DFT results

- orthorhombic ordered Sr₀.₅Ca₁.₅Si (Pmc2₁), at 600 K: r2SCAN median MFP of heat-carrying phonons 8.4 nm, median heat-carrier speed 2.6 km/s, median heat-carrier lifetime 2.9 ps
- cubic YNiAu₄ (F4̄3m), on the lattice of YPdAu4: PBEsol+DMFT long-time d-shell moment in the paramagnet (maximum over sites) 0.696 μB, max. instantaneous d moment 1.014 μB
- trigonal LiLaZn₂Ge₂ (P3̄m1): r2SCAN R(450 nm) 49 %, R(550 nm) 49 %, R(633 nm) 49 %, R(650 nm) 50 %
- hexagonal ordered W₀.₈₇₅Mo₀.₁₂₅Se₂ (P6̄m2): r²SCAN+rVV10 net magnetization 0.0 Bohr magnetons per atom